| Compound | Space group | Functional | Result |
|---|---|---|---|
| rock salt AlP | Fm-3m | DFT-LDA | cell volume 125.4 Å³; number of formula units Z 4 |
| TiCu | P-6m2 | DFT-LDA | unit cell volume (2 atoms) 26.36 Å³; volume per atom 13.18 Å³ |
| monoclinic Ag2CO3 | - | PET-MAD-S 1.6 (machine-learned potential) | cell volume V 150.2 Å³; number of formula units Z 2 |
| La4Se3O4 | Amm2 | OFR2 | unit cell volume (Z = 2) 450.4 Å³ |
| BeZn3S2Se2 | R3m | SevenNet-0 (machine-learned potential) | unit cell volume (hexagonal axes, 24 atoms) 489.6 Å³; volume per atom 20.40 Å³ |
| In2Al2P3Sb | R3m | DFT (r2SCAN) | cell volume (hexagonal axes, 24 atoms) 600.5 Å³ |
| HfZrTa4Mo2C6 | Pm | MACE-MPA-0 (machine-learned potential) | unit-cell volume 174.7 Å³; number of atoms in the cell 14 |
| ZrTiGe | P4/nmm | DFT (r2SCAN) | volume of the unit cell (Z = 2) 109.4 Å³; volume per atom 18.23 Å³ |